DFT-PBEsol run on tetragonal CaHfN2 in I4_1/amd finished: cell volume = 201.7 Å³, number of formula units Z = 4